rhombohedral Sc8NSe4S3 [No. 166] by DFT-r2SCAN -> plasma frequency 2.71 eV, Fermi velocity v_F (rms) 3.35 ×10⁵ m/s, bulk resistivity × electron mean free path 25.1 ×10⁻¹⁶ Ω m², ω_p,min 2.00 eV, largest principal plasma frequency 3.00 eV, ρ × λ (best axis) 21.0 ×10⁻¹⁶ Ω m²
rhombohedral Ba6PtAgAu2 [No. 146] by DFT-r2SCAN -> plasma frequency 1.85 eV, Fermi velocity v_F (rms) 2.94 ×10⁵ m/s, bulk resistivity × electron mean free path 45.9 ×10⁻¹⁶ Ω m², ω_p,min 1.69 eV, largest principal plasma frequency 2.14 eV, ρ × λ (best axis) 38.0 ×10⁻¹⁶ Ω m²